## CuRh2Se4 (space group C2/m)
r²SCAN results
principal EFG component Vzz at the Cu site: -3.11 ×10²¹ V/m²
Cu quadrupolar asymmetry parameter ηQ: 0.47
Cu NQCC (absolute value): 16.5 MHz
highest-frequency Cu NQR line: 8.57 MHz
principal EFG component Vzz at the Rh site: 3.02 ×10²¹ V/m²
Rh quadrupolar asymmetry parameter ηQ: 0.21

## Pd8AgTe2 (space group Cm)
r²SCAN results
principal EFG component Vzz at the Ag site: 3.95 ×10²¹ V/m²
Ag quadrupolar asymmetry parameter ηQ: 0.03
principal EFG component Vzz at the Te site: 4.03 ×10²¹ V/m²
Te quadrupolar asymmetry parameter ηQ: 0.69

## Mg3ZnIn3 (space group Cmmm)
r²SCAN results
principal EFG component Vzz at the Zn site: 1.96 ×10²¹ V/m²
Zn quadrupolar asymmetry parameter ηQ: 0.40
Zn NQCC (absolute value): 5.78 MHz
highest-frequency Zn NQR line: 1.68 MHz

## SnGe2Se2S (space group Cmc21)
r2SCAN+rVV10 results
principal EFG component Vzz at the Sn site: 11.4 ×10²¹ V/m²
Sn quadrupolar asymmetry parameter ηQ: 0.51
principal EFG component Vzz at the Ge site: 4.47 ×10²¹ V/m²
Ge quadrupolar asymmetry parameter ηQ: 0.74
Ge NQCC (absolute value): 21.2 MHz
highest-frequency Ge NQR line: 3.37 MHz

## Sr2GdCu2RuO8 (space group P4/mbm)
r2SCAN+U results
principal EFG component Vzz at the Ru site: -14.5 ×10²¹ V/m²
Ru quadrupolar asymmetry parameter ηQ: 0.00
Ru NQCC (absolute value): 161 MHz
highest-frequency Ru NQR line: 48.3 MHz

## LaRuIrP2 (space group I-4m2)
r²SCAN results
principal EFG component Vzz at the La site: -3.00 ×10²¹ V/m²
La quadrupolar asymmetry parameter ηQ: 0.00
La NQCC (absolute value): 14.9 MHz
highest-frequency La NQR line: 3.20 MHz
Ru quadrupolar asymmetry parameter ηQ: 0.00

## Sr2Pb(OH)8 (space group P21/c)
r²SCAN results
principal EFG component Vzz at the Sr site: -5.20 ×10²¹ V/m²
Sr quadrupolar asymmetry parameter ηQ: 0.16
Sr NQCC (absolute value): 38.4 MHz
highest-frequency Sr NQR line: 6.38 MHz
principal EFG component Vzz at the Pb site: 11.1 ×10²¹ V/m²
Pb quadrupolar asymmetry parameter ηQ: 0.84

## BaIn8 (space group I4/mmm)
r²SCAN results
principal EFG component Vzz at the Ba site: -0.35 ×10²¹ V/m²
Ba quadrupolar asymmetry parameter ηQ: 0.00
Ba NQCC (absolute value): 2.02 MHz
highest-frequency Ba NQR line: 1.01 MHz

## Na2CaUO4 (space group P2/m)
r2SCAN+U results
principal EFG component Vzz at the Ca site: 2.52 ×10²¹ V/m²
Ca quadrupolar asymmetry parameter ηQ: 0.41
Ca NQCC (absolute value): 2.49 MHz
highest-frequency Ca NQR line: 0.524 MHz

## CuSe2Br (space group P21/c)
r2SCAN+rVV10 results
principal EFG component Vzz at the Cu site: 3.46 ×10²¹ V/m²
Cu quadrupolar asymmetry parameter ηQ: 0.23
Cu NQCC (absolute value): 18.4 MHz
highest-frequency Cu NQR line: 9.27 MHz
principal EFG component Vzz at the Br site: -14.1 ×10²¹ V/m²
Br quadrupolar asymmetry parameter ηQ: 0.79

## FeN2F2 (space group C2/m)
r2SCAN+rVV10 results
principal EFG component Vzz at the Fe site: 12.9 ×10²¹ V/m²
Fe quadrupolar asymmetry parameter ηQ: 0.75
principal EFG component Vzz at the N site: -11.5 ×10²¹ V/m²
N quadrupolar asymmetry parameter ηQ: 0.00
N NQCC (absolute value): 5.69 MHz
highest-frequency N NQR line: 4.27 MHz

## ordered Sr0.5Ca0.5Al (space group Cmcm)
r²SCAN results
principal EFG component Vzz at the Sr site: -0.32 ×10²¹ V/m²
Sr quadrupolar asymmetry parameter ηQ: 0.04
Sr NQCC (absolute value): 2.36 MHz
highest-frequency Sr NQR line: 0.393 MHz
principal EFG component Vzz at the Ca site: 0.63 ×10²¹ V/m²
Ca quadrupolar asymmetry parameter ηQ: 0.18